Calculated properties

formula, symmetry, system, theory, result
monoclinic AlIn2S6Y, No. 15, -, r²SCAN+rVV10 shifted to the HSE06 gap, static index of refraction (electronic only) 2.35; electronic dielectric constant 5.51; 589 nm refractive index 2.48; long-wavelength birefringence 0.078; birefringence Δn at 589 nm 0.098; Abbe number Vd 13
monoclinic Ca2MnO8Ta2 (001), No. 15, "top layer a half layer of O, then a half layer of O, a half layer of O and O, from the bulk band edges", r²SCAN+U, surface electron affinity χ 2.42 eV